Calculated properties

1. V3PdN (Pm-3m, No. 221): DFT (r2SCAN) unit-cell volume 59.93 Å³, number of atoms in the cell 5
2. YFeN2 (Pnma, No. 62): DFT (r2SCAN) unit-cell volume (Z = 4) 194.9 Å³